WSeS (P-3m1) | r2SCAN+D4 | density 8.37 g/cm³ | energy above competing phases 11 meV/atom
rhombohedral BaSrCuSi (R3m, rhombohedral) | r2SCAN+rVV10 | field gradient Vzz (Ba) -11.4 ×10²¹ V/m² | field gradient's asymmetry (Ba) 0.00 | quadrupole coupling size (Ba) 65.0 MHz | highest NQR line (Ba) 32.5 MHz | field gradient Vzz (Sr) -1.84 ×10²¹ V/m² | field gradient's asymmetry (Sr) 0.00
orthorhombic Ti$_6$CoNi$_2$ (Amm2, orthorhombic) | r²SCAN | permittivity at 633 nm (ε1) 8.4 | permittivity at 633 nm (ε2) 23
orthorhombic SrZrO$_3$ (Pnma, orthorhombic), p-type conduction | HSE06+SOC | Seebeck coefficient at 300 K (doping 1e+18 per cm³) 791 μV/K | Seebeck coefficient at 300 K (doping 1e+19 per cm³) 593 μV/K | Seebeck coefficient at 300 K (doping 1e+20 per cm³) 395 μV/K | Seebeck coefficient at 300 K (doping 1e+21 per cm³) 201 μV/K
monoclinic C$_6$H$_2$NF$_5$ (Cc, monoclinic) | r2SCAN+rVV10 | formation energy -0.7 eV/atom
Mn2Zn5 (C2/c) | r²SCAN | states at the Fermi level per eV per atom of its element (Mn 3d) 0.67 | states at the Fermi level per eV per atom of its element (Zn 3d) 0.010
M'-fergusonite HoTaO$_4$ | r²SCAN | electron Frohlich coupling 3.27 | electron polaron binding 242 meV | electron polaron mass 3.9 m_e | hole Frohlich coupling 3.55 | hole polaron binding 263 meV | hole polaron mass 5.1 m_e
melt-quenched amorphous Sb–Te (38 at.% Sb and 62 at.% Te) | r2SCAN+rVV10 (remark: a learned potential made the glass) | density 5.920 g/cm³ | Young's modulus 21.799 GPa | mean coordination 2.633 | mean bond length 2.904 Å | formation energy 0.002 eV/atom
monoclinic Au$_8$Zn$_2$Sn (C2/m, monoclinic) | r²SCAN | resistivity times mean free path along worst axis 15.7 ×10⁻¹⁶ Ω m²
monoclinic LiTlSnS$_2$ (C2/m, monoclinic) | r2SCAN+rVV10 | energy above hull 59 meV/atom | cohesive energy 3.45 eV/atom | density 5.35 g/cm³ | formation energy with spin-orbit coupling -0.702 eV/atom
Rb2InBiI6 (Fm-3m) | r²SCAN | onset of strong absorption (10 per μm) 1.323 eV | reflectance at 589 nm 36.41 % | refractive index at 589 nm 2.427 | extinction coefficient at 589 nm 1.877 | refractive index at 193 nm 2.303 | extinction coefficient at 193 nm 0.695
monoclinic Ag$_5$In$_2$F$_{12}$ (C2/m, monoclinic) | r²SCAN | bulk over shear modulus 4.65 | longitudinal sound speed 2.97 km/s | transverse sound speed 1.22 km/s | mean sound speed 1.38 km/s | Debye temperature 165 K | minimum lattice thermal conductivity 0.49 W/(m K)
4H-SiC (P6$_3$mc, hexagonal), Mg-Ti pair (Mg$_\text{Si}$–Ti$_\text{Si}$) | r²SCAN | binding energy (positive if they attract) (Mg_Si(+1) + Ti_Si(0) → Mg_Si–Ti_Si(+1)) -0.07 eV | binding energy (positive if they attract) (Mg_Si(0) + Ti_Si(0) → Mg_Si–Ti_Si(0)) 0.08 eV | binding energy (positive if they attract) (Mg_Si(-1) + Ti_Si(0) → Mg_Si–Ti_Si(-1)) 0.13 eV | binding energy (positive if they attract) (Mg_Si(-2) + Ti_Si(0) → Mg_Si–Ti_Si(-2)) 0.19 eV
orthorhombic Ni$_2$PdPt (Pmmm, orthorhombic) | r²SCAN | calculated band gap with spin-orbit coupling 0.00 eV
hexagonal Th$_6$CoTl$_2$ (P-62m, hexagonal) | r²SCAN | calculated band gap 0.0 eV
Li2PdF3Br (Amm2) | HSE (remark: doubtful: a missing or small moment may come from starting with too little spin, or none) | calculated band gap 0.0 eV